Computed values

1. K2NiAs2 (Cmcm), at 300 K: r²SCAN+rVV10 third- to second-order force ratio F3/F2 in percent at classical thermal displacements 23, Γ_4ph as a percentage of Γ_total for heat-carrying phonons 11, coherences' conductivity κC as a percentage of total lattice thermal conductivity 12
2. LiSrAs (Pnma), at 300 K: r2SCAN third- to second-order force ratio F3/F2 in percent at classical thermal displacements 17, Γ_4ph as a percentage of Γ_total for heat-carrying phonons 13, coherences' conductivity κC as a percentage of total lattice thermal conductivity 6
3. calcium hexaborate (CaB6O10) (P2_1/c), at 600 K: r2SCAN third- to second-order force ratio F3/F2 in percent at classical thermal displacements 17, Γ_4ph as a percentage of Γ_total for heat-carrying phonons 22, coherences' conductivity κC as a percentage of total lattice thermal conductivity 59
4. Sr2Cu(PO4)2 (C2/m), at 600 K: r2SCAN third- to second-order force ratio F3/F2 in percent at classical thermal displacements 20, Γ_4ph as a percentage of Γ_total for heat-carrying phonons 26, coherences' conductivity κC as a percentage of total lattice thermal conductivity 26
5. Ti2FeNiSb2 (R3m), at 600 K: r2SCAN third- to second-order force ratio F3/F2 in percent at classical thermal displacements 19, Γ_4ph as a percentage of Γ_total for heat-carrying phonons 5, coherences' conductivity κC as a percentage of total lattice thermal conductivity 2
6. half-Heusler ZrCoAs, at 300 K: r2SCAN third- to second-order force ratio F3/F2 in percent at classical thermal displacements 11, Γ_4ph as a percentage of Γ_total for heat-carrying phonons 8, coherences' conductivity κC as a percentage of total lattice thermal conductivity 1
7. Ag2CuSbS4 (I-42m), at 300 K: r2SCAN third- to second-order force ratio F3/F2 in percent at classical thermal displacements 25, Γ_4ph as a percentage of Γ_total for heat-carrying phonons 32, coherences' conductivity κC as a percentage of total lattice thermal conductivity 15
8. takedaite (calcium orthoborate), at 300 K: r2SCAN third- to second-order force ratio F3/F2 in percent at classical thermal displacements 14, Γ_4ph as a percentage of Γ_total for heat-carrying phonons 22, coherences' conductivity κC as a percentage of total lattice thermal conductivity 38